CaRhSb2 (P4/nmm) was studied in DFT (r2SCAN), where its D(E_F) equals 0.56 per eV per atom.

Within DFT (r2SCAN), Ta2MoMn (Fm-3m) is found to have a D(E_F) of 0.40 per eV per atom.

Within DFT (r2SCAN), YPd6Ge4 (P-6m2) is found to have a D(E_F) of 0.38 per eV per atom.

tetragonal Y3Rh2Sn (P4/mmm) was studied in DFT (r2SCAN), where its D(E_F) equals 0.43 per eV per atom.

Within DFT (r2SCAN), cubic Mo3Pt2N (P4_132) is found to have a D(E_F) of 0.22 per eV per atom.

monoclinic Ca6Cu3Ge5 (Cm) was studied in DFT (r2SCAN), where its D(E_F) equals 0.34 per eV per atom.

Within DFT (r2SCAN), tetragonal SrAuAl (P4/nmm) is found to have a D(E_F) of 0.52 per eV per atom.

Within DFT (r2SCAN), rhombohedral Mg4Ni5Bi4 (R3m) is found to have a D(E_F) of 0.46 per eV per atom.

Within DFT (r2SCAN), trigonal Ag5Pb2O6 (P-31m) is found to have a D(E_F) of 0.095 per eV per atom.

Within DFT (r2SCAN), Ta6MoFe (I4/mmm) is found to have a D(E_F) of 0.68 per eV per atom.

VFeCo (I4mm) was studied in DFT (r2SCAN), where its D(E_F) equals 0.77 per eV per atom.

Within DFT (r2SCAN), Sc3S4 (Cmmm) is found to have a D(E_F) of 0.26 per eV per atom.

orthorhombic W3Rh5 (Amm2) was studied in DFT (r2SCAN), where its D(E_F) equals 0.80 per eV per atom.

Within r²SCAN+rVV10, monoclinic La4BiPSe2 (P2/m) is found to have a D(E_F) of 0.43 per eV per atom.

triclinic Mg4In7Ga (P-1) was studied in DFT (r2SCAN), where its D(E_F) equals 0.37 per eV per atom.

Within DFT (r2SCAN), tetragonal Sr2MgAg2 (P4/mbm) is found to have a D(E_F) of 0.63 per eV per atom.

Within DFT (r2SCAN), tetragonal CaMg2Cu4 (I4/mmm) is found to have a D(E_F) of 0.35 per eV per atom.

Within r²SCAN+rVV10, Ba2LaSnS5 (Cmc21) is found to have a D(E_F) of 0.055 per eV per atom.

Within DFT (r2SCAN), orthorhombic LaY2Pt (Cmcm) is found to have a D(E_F) of 0.89 per eV per atom.

Within DFT (r2SCAN), orthorhombic In2CrS4 (Imma) is found to have a D(E_F) of 0.079 per eV per atom.

tetragonal YZr2Al2 (P4/mbm) was studied in DFT (r2SCAN), where its D(E_F) equals 0.81 per eV per atom.

Ba2PdPtAu6 (C2/m) was studied in DFT (r2SCAN), where its D(E_F) equals 0.25 per eV per atom.

Within DFT (r2SCAN), tetragonal Sr8AlRh3O16 (I-42m) is found to have a D(E_F) of 0.38 per eV per atom.

Within DFT (r2SCAN), monoclinic Ni2AlP (P2_1/c) is found to have a D(E_F) of 0.28 per eV per atom.

Within DFT (r2SCAN), CuAl (P4/nmm) is found to have a D(E_F) of 0.22 per eV per atom.

monoclinic Sr3Mg7Pd4 (C2/m) was studied in DFT (r2SCAN), where its D(E_F) equals 0.45 per eV per atom.

cubic Sc3PdN (Pm-3m) was studied in DFT (r2SCAN), where its D(E_F) equals 0.80 per eV per atom.

tetragonal CoRu3Ir12 (P4/mmm) was studied in DFT (r2SCAN), where its D(E_F) equals 0.80 per eV per atom.

rhombohedral Sc4CuZn2Ga (R-3m) was studied in DFT (r2SCAN), where its D(E_F) equals 0.66 per eV per atom.

Within DFT (r2SCAN), rhombohedral BaAgAuZn (R3m) is found to have a D(E_F) of 0.46 per eV per atom.

Within DFT (r2SCAN), CaScPd2Ga2 (P-3m1) is found to have a D(E_F) of 0.60 per eV per atom.

cubic MnFeCoSb (F-43m) was studied in DFT (r2SCAN), where its D(E_F) equals 0.47 per eV per atom.